1. Pt2HfIn(331) [#225]: DFT-PBEsol surface energy γ 1.47 J/m²
2. SrSc2Se4 [#227]: DFT-r2SCAN atomic volume 28.9 Å3/atom